Simulation summary

r2SCAN + spin-orbit coupling run on orthorhombic AlInZnF6 [Imma, no. 74], electron carriers finished: peak thermoelectric power factor per relaxation time at room temperature = 10 ×10¹⁰ W/(m K² s), peak thermoelectric power factor per relaxation time at 600 K = 22 ×10¹⁰ W/(m K² s), peak thermoelectric power factor per relaxation time at 900 K = 25 ×10¹⁰ W/(m K² s)
r2SCAN run on monoclinic NpBi2Na3S6 [C2/m, no. 12] finished: S 3p electron count per atom (filled states) = 4.8, occupied S 3p band centre relative to the VBM = -3.08 eV
r2SCAN+U run on triclinic V4O3F9 [P1, no. 1] finished: shear modulus G = 45.0 GPa, elastic modulus = 90.1 GPa, Poisson coefficient = 0.00, crystallographic density Dx = 3.51 g/cc, bulk modulus = 23.9 GPa, elastic anisotropy index Aᵁ = 2.8
r2SCAN run on chalcopyrite magnesium silicon diphosphide (remark: signs depend on the cell's orientation) finished: piezoelectric coefficient e14 = 0.14 C/m², piezoelectric coefficient e36 = 0.31 C/m²
r2SCAN+rVV10 run on Zr4AsTe5 [C2/m] finished: volume-normalized absorption cross section of a small nanosphere in water (400–700 nm) = 18 μm²/μm³, volume-normalized absorption cross section of a small nanosphere in water (700–1350 nm) = 4.9 μm²/μm³
r2SCAN+rVV10 run on monoclinic BaGe2Br6 [C2/m, no. 12] finished: me* along b = 0.094 m_e, effective electron mass in the a direction = 4.1 m_e
PBEsol+SOC run on trigonal PtCo2Nb3Si3 [P3m1, no. 156] finished: magnetic moment per atom = 0.1 μ_B/atom
HSE06 run on tetragonal Ga2NiCo [P4/mmm, no. 123] finished: density of states N(E) averaged over approximately EF ± 0.2 eV = 0.166 states/eV per atom, spin polarisation near the Fermi level = 24.37 %, largest local magnetic moment (spin contribution) = 1.578 Bohr magnetons
r2SCAN run on cubic AgSi23 [Pm-3n, no. 223] finished: Vzz(Ag) = 0.00 ×10²¹ V/m²
r2SCAN+rVV10 run on beta-silicon(IV) bromide finished: theoretical bandgap = 4.6 eV
r2SCAN+rVV10 run on Hf0.048Pt0.952Se2 [P-3m1, no. 164], chemically disordered alloy finished: average Pt–Se bond length = 2.51 Å, average Hf–Se bond length = 2.67 Å
dielectric-dependent PBE0 run on a-Ga0.9Hf0.1O1.55/GaN insulator-semiconductor interface (remark: a learned potential made the glass) finished: theoretical dielectric film band gap (Eg) = 4.87 eV
r2SCAN+rVV10 run on tetragonal Cd4CsAs3 [P4/mmm, no. 123], at 300 kelvin finished: median vg (heat carriers, highest-κ direction) = 1.1 km s⁻¹, median heat-carrier lifetime in the most thermally conductive direction = 9.2 ps
r2SCAN run on tetragonal Pd3MgSc2 [P4/mmm, no. 123] (remark: metallic, and in good metals electrons carry most of the heat) finished: Wiedemann–Franz estimate of κe at room temperature = 66 W m-1 K-1, ratio of bulk modulus to shear modulus = 2.92, longitudinal wave speed cL = 4.84 km s⁻¹, vt = 2.35 km s⁻¹, average speed of sound = 2.64 km s⁻¹, TD = 304 K, minimum phonon thermal conductivity = 0.79 W m-1 K-1
r2SCAN+U shifted to the HSE06 gap run on monoclinic MoS3O9 [Cc, no. 9] finished: principal refractive index at 589 nm (axis inclined 4° to c) = 1.85, refractive index nb at 589 nm = 1.86, refractive index at 589 nm nearly normal to the bc plane = 2.10
r2SCAN+rVV10 run on Al0.53Hf0.36Si0.11O1.735 glass (remark: a learned potential made the glass; this method failed its lab check; its conductivities tend to be low) finished: κAF at room temperature = 0.876 W m-1 K-1, thermal diffusivity coefficient at room temperature = 0.366 mm²/s